Simulation summary

With r2SCAN+SOC, we obtain for MgTl2Cl4 [C2/m] a unit cell volume (Z = 2) of 374.4 Å³.
Calculations on the Sn-Zn-Bi compound Sn2ZnBi2 [I4/mmm, no. 139] with r²SCAN yield a conventional cell volume (10 atoms) of 292.4 Å³ and a volume per atom of 29.24 Å³.